{"formula": "monoclinic Na3CeSm2S6", "sg": "C2/m, No. 12", "xc": "r2SCAN meta-GGA", "me*[010] [m_e]": 0.71, "electron mass parallel to the a-axis [m_e]": 0.71, "me* (⊥ ab) [m_e]": 0.76}
{"formula": "AcScO2S", "sg": "P4mm", "xc": "r2SCAN meta-GGA", "conduction-band effective mass parallel to the ab plane [m_e]": 3.0, "conduction-band effective mass along c [m_e]": 0.34}
{"formula": "orthorhombic Na2GeOSe2", "sg": "Cmc2_1, No. 36", "xc": "r2SCAN meta-GGA", "electron mass parallel to the a-axis [m_e]": 0.32, "conduction-band effective mass along c [m_e]": 0.38, "me*[010] [m_e]": 0.46}
{"formula": "orthorhombic Ca11InP9", "sg": "Iba2, No. 45", "xc": "r2SCAN meta-GGA", "me*[010] [m_e]": 0.97, "conduction-band effective mass along c [m_e]": 1.4, "electron mass parallel to the a-axis [m_e]": 23}
{"formula": "orthorhombic calcium tellurate", "sg": "Pbcn, No. 60", "xc": "r2SCAN meta-GGA", "conduction-band effective mass along c [m_e]": 0.51, "me*[010] [m_e]": 0.53, "electron mass parallel to the a-axis [m_e]": 0.77}
{"formula": "monoclinic Pb2SnF8", "sg": "C2/m, No. 12", "xc": "r2SCAN meta-GGA", "me*[010] [m_e]": 0.48, "electron effective mass along a direction 3° from [001] [m_e]": 1.3, "me* (3° from a*) [m_e]": 5.4}
{"formula": "hexagonal titanium disulphide", "sg": "P6_3mc, No. 186", "xc": "r²SCAN+rVV10", "conduction-band effective mass parallel to the ab plane [m_e]": 0.56, "conduction-band effective mass along c [m_e]": 17, "experimental value": "TiS2 (C6 (CdI2 type), P-3m1): electron mass = 1.5 m_e (9e+20 carriers per cm³, 298 K, n-type, slightly Ti-rich); TiS2 (C6, P-3m1): electron mass = 1.5 m_e (single crystal, 9e+20 carriers per cm³, 298 K, n-type, Ti-rich)"}
{"formula": "monoclinic K3ErBi2S6", "sg": "C2/m, No. 12", "xc": "r²SCAN+rVV10", "electron mass parallel to the a-axis [m_e]": 0.41, "me*[010] [m_e]": 0.42, "me* (⊥ ab) [m_e]": 17}